Simulation summary

RuCo3Sc2 (P63/mmc, hexagonal) by r²SCAN -> m(Sc) -0.30 μ_B, m(Co) 1.71 μ_B, m(Ru) 0.49 μ_B
Mg2BrCl3 (R-3m, rhombohedral), substitutional Li on the Mg site, site 3a at 0 0 0, in the growth that favours it most by r2SCAN+rVV10 with HSE06 band edges (remark: further charges may be stable) -> defect formation energy at the valence band maximum (q = 0) 2.04 eV, defect formation energy at the valence band maximum (q = -1) 3.55 eV
NiRu3 (P-6m2, hexagonal) by PBEsol -> Debye temperature from elastic constants 526.0 K
YAgSe2O8 (R-3, rhombohedral) by r²SCAN (remark: has imaginary modes; without LO-TO splitting) -> highest Γ-point phonon frequency 956 1/cm
Mg2BaAs2 (I4/mmm, tetragonal) by WC (remark: doubtful: it includes the strain energy of another functional's geometry) -> formation energy per atom -0.93 eV/atom
SnAlGaLiSb (R3m, rhombohedral) by r2SCAN+rVV10 -> volume per atom 24.5 Å³ per atom
SrSnN (P4/nmm) by r²SCAN -> unscreened free-electron (Drude) plasma energy 5.08 eV, minimum unscreened plasma energy over polarizations 1.43 eV, lowest plasmon energy 11.99 eV, total solar absorptance of an opaque surface 43 %, hyperbolic window width 1.78 eV
YSiF7 (P21, monoclinic), at 300 K by r²SCAN -> size of cubic forces relative to harmonic forces in per cent for classical thermal motion 14, 4ph percentage of the scattering rate of heat-carrying modes 24, coherence contribution to lattice thermal conductivity in percent 15
TiGa4O8 (C2/m, monoclinic), electron transport by r2SCAN with spin–orbit coupling -> thermopower S with 1e+18 carriers/cm³ at room temperature -622 uV/K, thermopower S with 1e+19 carriers/cm³ at room temperature -426 uV/K, thermopower S with 1e+20 carriers/cm³ at room temperature -245 uV/K, thermopower S with 1e+21 carriers/cm³ at room temperature -87 uV/K
Fe3Lu2Si5 (P4/mnc, tetragonal) by r²SCAN -> orbital-resolved DOS at EF for Lu 5d (eV⁻¹ per Lu atom) 0.27, orbital-resolved DOS at EF for Lu 4f (eV⁻¹ per Lu atom) 0.004, orbital-resolved DOS at EF for Fe 3d (eV⁻¹ per Fe atom) 0.66, orbital-resolved DOS at EF for Si 3p (eV⁻¹ per Si atom) 0.11
1212-type Cu2YSr2TlO7 by r²SCAN -> site-averaged Cu spin moment (incl. induced contributions) 0.60 μ_B
Ni2P2Se3S3 (P1), at 600 K by r2SCAN+rVV10 -> κph 3.3 W/mK, kL (no isotope scattering) 3.3 W/mK, lattice thermal conductivity at a grain size of 100 nm 2.3 W/mK, lattice thermal diffusivity αL 1.6 mm²/s, isochoric volumetric heat capacity 2.00 MJ/(m³ K), heat-capacity-weighted anharmonic linewidth (% of frequency) 3.3